triclinic MnCoLaBaO₆ (space group P1̄) was studied in r2SCAN+U, where its volume of the conventional unit cell equals 244.6 Å³, its number of atoms in the cell equals 20 and its volume per atom equals 12.23 Å³.
hexagonal Tl₂Sr (space group P6₃/mmc) was studied in r2SCAN meta-GGA, where its volume of the conventional unit cell equals 188.9 Å³, its number of formula units Z equals 2 and its volume per atom equals 31.49 Å³.
orthorhombic CoW₂Mo (space group Ama2) was studied in r2SCAN meta-GGA, where its volume of the conventional unit cell equals 234.4 Å³, its number of formula units Z equals 4 and its volume per atom equals 14.65 Å³.
cubic AgMg (space group Pm3̄m) was studied in DFT-LDA, where its volume of the conventional unit cell (Z = 1) equals 34.01 Å³.
Within GGA-PBE, filled skutterudite Os₄CaSb₁₂ is found to have a volume of the conventional unit cell of 839.7 Å³ and a number of atoms in the cell of 34.
rhombohedral KFrBr₂ (space group R3̄m) was studied in GGA-PBEsol, where its volume of the conventional unit cell (hexagonal axes, 12 atoms) equals 501.2 Å³.
Within r2SCAN meta-GGA, cubic Pt₃Pa (space group Pm3̄m) is found to have a volume of the conventional unit cell (Z = 1) of 72.36 Å³.
Within r2SCAN+rVV10, monoclinic Tl₂S₃ (space group Cc) is found to have a volume of the conventional unit cell of 515.8 Å³ and a number of atoms in the cell of 20.
Mg2SiGeAs4 (space group I-4) was studied in GGA-PBEsol, where its volume of the conventional unit cell equals 384.1 Å³, its number of formula units Z equals 2 and its volume per atom equals 24.01 Å³.
Within PBE+U, orthorhombic V₂NaO₄ (space group Pmmn) is found to have a volume of the conventional unit cell of 356.7 Å³, a number of formula units Z of 4 and a volume per atom of 12.74 Å³.
orthorhombic Ag₂NiZr (space group Cmcm) was studied in r2SCAN meta-GGA, where its volume of the conventional unit cell (16 atoms) equals 270.7 Å³.
Within r2SCAN+D4, monoclinic Cd₂MgSeTe₂ (space group Cm) is found to have a volume of the conventional unit cell of 384.4 Å³ and a number of formula units Z of 2.
ZnGaPS (space group R3m) was studied in HSE06+D3, where its volume of the conventional unit cell (hexagonal axes) equals 234.4 Å³, its number of formula units Z equals 3 and its volume per atom equals 19.53 Å³.
trigonal YIr₂O₆ (space group P3̄1m) was studied in MACE-MPA-0 (machine-learned potential), where its volume of the conventional unit cell (9 atoms) equals 114.7 Å³.
rhombohedral V₂ZrC₂ (space group R3̄m) was studied in HSE06 hybrid DFT, where its volume of the conventional unit cell (hexagonal axes, Z = 3) equals 173.3 Å³ and its volume per atom equals 11.55 Å³.
Within vdW-DF3-opt2, orthorhombic InBa₂SbSe₅ (space group Cmc2₁) is found to have a volume of the conventional unit cell (Z = 4) of 1072 Å³ and a volume per atom of 29.77 Å³.
Within MS2, cubic Mo₃W (space group Fm3̄m) is found to have a volume of the conventional unit cell of 248.5 Å³ and a number of formula units Z of 4.
tetragonal GaZnTiZr (space group I4̄m2) was studied in PET-MAD-S 1.6 (machine-learned potential), where its volume of the conventional unit cell (8 atoms) equals 135.3 Å³.
Ni2GaAl (space group Fm-3m) was studied in DFT-LDA, where its volume of the conventional unit cell equals 182.1 Å³, its number of formula units Z equals 4 and its volume per atom equals 11.38 Å³.
Within HISS, orthorhombic Ga₂La₂O₂Se₃S (space group Pmc2₁) is found to have a volume of the conventional unit cell of 395.3 Å³ and a number of formula units Z of 2.
orthorhombic Fe₂NiLi₂O₅ (space group Cmcm) was studied in r2SCAN+U, where its volume of the conventional unit cell (Z = 4) equals 356.8 Å³.
Within r2SCAN+U+rVV10, trigonal VInTlBr₆ (space group P3̄1c) is found to have a volume of the conventional unit cell (Z = 2) of 584.1 Å³ and a volume per atom of 32.45 Å³.
Within r2SCAN meta-GGA, orthorhombic Mo₁₁K₅O₃₁ (space group Amm2) is found to have a volume of the conventional unit cell (Z = 2) of 1177 Å³ and a volume per atom of 12.52 Å³.
AlHf₂N MAX phase (space group P6₃/mmc) was studied in PET-OMat-S (machine-learned potential), where its volume of the conventional unit cell (Z = 2) equals 126.7 Å³.
Within PBE+D3(BJ), tetragonal MgNaAs (space group P4/nmm) is found to have a volume of the conventional unit cell of 134.4 Å³ and a number of formula units Z of 2.
Ag2LiSb (space group P63/mmc) was studied in r2SCAN+D3(BJ), where its volume of the conventional unit cell equals 157.6 Å³, its number of atoms in the cell equals 8 and its volume per atom equals 19.70 Å³.
Within HSE06 hybrid DFT, Ir2Tl5 (space group C2/c) is found to have a volume of the conventional unit cell of 653.0 Å³, a number of formula units Z of 4 and a volume per atom of 23.32 Å³.
Within PBE0, Sc2CrN3 (space group C2/m) (remark: doubtful: the cell isn't fully relaxed) is found to have a volume of the conventional unit cell of 126.2 Å³, a number of formula units Z of 2 and a volume per atom of 10.51 Å³.
trigonal In₄NP₂Sb (space group P3m1) was studied in GGA-PBEsol, where its volume of the conventional unit cell equals 197.7 Å³, its number of atoms in the cell equals 8 and its volume per atom equals 24.71 Å³.
Within HSE06 hybrid DFT, orthorhombic Al₃Cu₂ZnZrSc₂ (space group Amm2) is found to have a volume of the conventional unit cell of 308.7 Å³ and a number of atoms in the cell of 18.
Within rev-vdW-DF2, triclinic TlPO₂F₂ (space group P1̄) is found to have a volume of the conventional unit cell of 208.9 Å³ and a number of atoms in the cell of 12.
Hf2SnPtSe8 (space group P2/m) was studied in rVV10, where its volume of the conventional unit cell (12 atoms) equals 304.4 Å³.